Within r²SCAN, tantalum/aluminum antimonide (001) is found to have an interfacial energy σ of 0.93 J/m².